DFT results

r²SCAN run on rhombohedral Rb2HfW3O12 [R-3m] finished: modulus of the hafnium nuclear quadrupole coupling e²Qq/h = 293 MHz, highest-frequency Hf NQR line = 62.7 MHz, tungsten electric field gradient (Vzz) = -27.0 ×10²¹ V/m², asymmetry parameter of the electric field gradient at W = 0.30
r²SCAN run on orthorhombic Sc2CoNiAl4 [Amm2] finished: modulus of the nickel nuclear quadrupole coupling e²Qq/h = 6.57 MHz, highest-frequency Ni NQR line = 3.69 MHz
r²SCAN run on trigonal NaLiHgO2 [P3m1] finished: modulus of the lithium nuclear quadrupole coupling e²Qq/h = 0.420 MHz, highest-frequency Li NQR line = 0.210 MHz
r²SCAN run on delafossite cuprous aluminate [R-3m] finished: modulus of the aluminum nuclear quadrupole coupling e²Qq/h = 3.42 MHz, highest-frequency Al NQR line = 1.03 MHz, oxygen electric field gradient (Vzz) = 3.42 ×10²¹ V/m², asymmetry parameter of the electric field gradient at O = 0.00, modulus of the oxygen nuclear quadrupole coupling e²Qq/h = 2.12 MHz, highest-frequency O NQR line = 0.636 MHz
r2SCAN+U run on monoclinic Ba2CoSi2O7 [C2/c] finished: modulus of the cobalt nuclear quadrupole coupling e²Qq/h = 45.1 MHz, highest-frequency Co NQR line = 9.27 MHz, silicon electric field gradient (Vzz) = 3.51 ×10²¹ V/m², asymmetry parameter of the electric field gradient at Si = 0.61
r²SCAN run on rhombohedral SrEu2V2O8 [R-3m] finished: modulus of the europium nuclear quadrupole coupling e²Qq/h = 542 MHz, highest-frequency Eu NQR line = 163 MHz, vanadium electric field gradient (Vzz) = -0.89 ×10²¹ V/m², asymmetry parameter of the electric field gradient at V = 0.00, modulus of the vanadium nuclear quadrupole coupling e²Qq/h = 1.12 MHz, highest-frequency V NQR line = 0.240 MHz
r²SCAN run on monoclinic NaGdSiS4 [P2_1] finished: modulus of the gadolinium nuclear quadrupole coupling e²Qq/h = 241 MHz, highest-frequency Gd NQR line = 130 MHz, silicon electric field gradient (Vzz) = -1.12 ×10²¹ V/m², asymmetry parameter of the electric field gradient at Si = 0.52
r²SCAN run on hexagonal Sc3IrAl3Ge2 [P-62m] finished: modulus of the aluminum nuclear quadrupole coupling e²Qq/h = 9.95 MHz, highest-frequency Al NQR line = 2.82 MHz, germanium electric field gradient (Vzz) = -5.34 ×10²¹ V/m², asymmetry parameter of the electric field gradient at Ge = 0.00, modulus of the germanium nuclear quadrupole coupling e²Qq/h = 25.3 MHz, highest-frequency Ge NQR line = 4.22 MHz
r2SCAN+rVV10 run on monoclinic K2Tl3InBr6 [C2/m] finished: modulus of the indium nuclear quadrupole coupling e²Qq/h = 7.39 MHz, highest-frequency In NQR line = 1.21 MHz
r²SCAN run on trigonal CaZnSbH [P3m1] finished: modulus of the zinc nuclear quadrupole coupling e²Qq/h = 5.58 MHz, highest-frequency Zn NQR line = 1.67 MHz, antimony electric field gradient (Vzz) = -8.59 ×10²¹ V/m², asymmetry parameter of the electric field gradient at Sb = 0.00, modulus of the antimony nuclear quadrupole coupling e²Qq/h = 113 MHz, highest-frequency Sb NQR line = 33.8 MHz
r²SCAN run on Mo2CoPt [Pmmm] finished: modulus of the cobalt nuclear quadrupole coupling e²Qq/h = 9.70 MHz, highest-frequency Co NQR line = 1.92 MHz
r²SCAN run on tetragonal TaPt6Cu [P4/mmm] finished: modulus of the copper nuclear quadrupole coupling e²Qq/h = 9.59 MHz, highest-frequency Cu NQR line = 4.80 MHz
r²SCAN run on orthorhombic ScZnAl [Immm] finished: modulus of the zinc nuclear quadrupole coupling e²Qq/h = 13.8 MHz, highest-frequency Zn NQR line = 4.13 MHz, aluminum electric field gradient (Vzz) = 2.57 ×10²¹ V/m², asymmetry parameter of the electric field gradient at Al = 0.02, modulus of the aluminum nuclear quadrupole coupling e²Qq/h = 9.11 MHz, highest-frequency Al NQR line = 2.73 MHz
r²SCAN run on tetragonal BaIn4Ga3 [P4/mmm] finished: modulus of the indium nuclear quadrupole coupling e²Qq/h = 120 MHz, highest-frequency In NQR line = 20.0 MHz
r²SCAN run on orthorhombic SrMgPd2In4 [Amm2] finished: modulus of the magnesium nuclear quadrupole coupling e²Qq/h = 6.81 MHz, highest-frequency Mg NQR line = 1.84 MHz
r²SCAN run on hexagonal LaPd2Au3 [P6/mmm] finished: modulus of the palladium nuclear quadrupole coupling e²Qq/h = 132 MHz, highest-frequency Pd NQR line = 39.6 MHz